Computed values

We ran r2SCAN meta-GGA on tetragonal Nb3 Re1 Ta4 in P4/mmm, no. 123 and found that its maximum ρλ over the transport axes is 11.9 ×10⁻¹⁶ Ω m².
We ran r2SCAN meta-GGA on triclinic Al1 Ga2 V6 in P1̄, no. 2 and found that its maximum ρλ over the transport axes is 19.7 ×10⁻¹⁶ Ω m².
When tetragonal Ir2 Sc1 Zn1 in P4/mmm, no. 123 is calculated with r2SCAN meta-GGA, the maximum ρλ over the transport axes is 12.5 ×10⁻¹⁶ Ω m².
We ran r2SCAN meta-GGA on tetragonal B2 C1 Fe2 N1 Y2 in P4mm, no. 99 and found that its maximum ρλ over the transport axes is 125 ×10⁻¹⁶ Ω m².